DFT results

- MgTiIr2 in #123: r2SCAN bare Drude plasma energy 2.36 eV, minimum unscreened ħω_p over polarizations 0.97 eV, lowest bulk plasmon energy 15.50 eV, percentage of solar radiation absorbed by an opaque slab 44 %, daylight transmission at 10 nm thickness 17 %, width of the hyperbolic frequency range 0.00 eV
- ScBi3Se4Cl4 in Cm: MACE-MPA-0+D3(BJ) (machine-learned potential) formation enthalpy -1.1 eV atom⁻¹